Simulation summary

LaIrZn (P-6m2, #187), under uniaxial strain of +1.6% in the [1-100] direction by rev-vdW-DF2 -> mean density of states in a window of roughly ±0.2 eV centred on E_F 0.500 states/eV per atom, mean Fermi velocity ⟨v_F⟩ 4.150 10⁵ m/s, strain energy 0.347 meV per atom, uniaxial stress (tension positive) 0.170 GPa
HfNiGa (I4mm, #107) by MACE-MPA-0 (machine-learned potential) -> elastic constant C44 72.90 GPa, Poisson's ratio (Voigt–Reuss–Hill average) 0.324, polycrystalline P-wave velocity 4.277 km s⁻¹, polycrystalline transverse sound velocity 2.180 km s⁻¹, Debye temperature Θ_D from the average sound velocity 291.6 K
Y2Ni2O7 (Fd-3m), S substituting for O (next to 2 Ni), 1 in 28 by PBEsol+DMFT -> largest long-lived d-shell local moment in the paramagnetic state 1.039 μ_B, instantaneous d-shell moment (maximum over sites) 1.492 μ_B
ScInW2O8 (01-12) (P-3m1, #164), outermost layer O, subsurface O by r2SCAN+U -> displacement of surface oxygen atoms away from the middle of the slab -0.15 Å
calcium metaborate(I) by r2SCAN meta-GGA -> conduction-band Fröhlich electron–phonon coupling constant 2.56, e⁻ polaron binding energy 176 meV, polaron effective mass m*_p (electron) 0.89 mₑ, hole Fröhlich coupling constant 5.84, average energy of the polar longitudinal-optic modes 66 meV
Zr2Ti2BiAs (I4mm, #107) by r2SCAN meta-GGA -> zirconium 4d occupation number per atom 3.2, occupied Zr 4d band center relative to the Fermi level -2.18 eV, titanium 3d occupation number per atom 3.0, occupied Ti 3d band center relative to the Fermi level -1.48 eV, bismuth 6s occupation number per atom 1.5, occupied Bi 6s band center relative to the Fermi level -12.17 eV
elemental chromium (Im-3m, #229) by r2SCAN meta-GGA (remark: The state that began with all its spins parallel has lost its moments, and lies 260 meV per spin above this order in r2SCAN, which is far less than parallel spins do in the model. So its spins don't follow the model, and none of these values can be relied on; may be wrong, to judge by measurements) -> Neel temperature 3590 K, magnetic transition temperature (MFA) 4860 K, θ_CW -7480 K, magnon bandwidth W 932 meV, highest magnon speed 240 km s⁻¹; vs observed: Néel temperature = 308 K
KBiGeS3 (P2_1/m, #11) by r2SCAN+rVV10 -> potassium 3p occupation number per atom 6.0, centroid of the occupied K 3p PDOS (E_VBM = 0) -13.90 eV, bismuth 6s occupation number per atom 2.0, centroid of the occupied Bi 6s PDOS (E_VBM = 0) -10.16 eV, bismuth 6p occupation number per atom 2.1, germanium 4s occupation number per atom 1.6
K2ZrV2O8 (P-3, #147) by r2SCAN meta-GGA -> band gap E_g neglecting spin-orbit coupling (r2SCAN) 3.86 eV
Ba2P7Cl (P2_1/m, #11) by r2SCAN with spin–orbit coupling -> σ/τ at zero doping and T = 900 K 0.00045 ×10¹⁸ per Ω m s
Ag2BrI (P4/mmm, #123) by DFT-LDA -> E_f -0.42 eV per atom
Ba2CaV2O8 (R-3m, #166) by HSE06 hybrid DFT -> ε_∞ 3.56, refractive index (RI) 1.89, optical birefringence 0.035, sub-bandgap reflectance 0.094, electronic contribution to the polarizability 21.5 Å³ per formula unit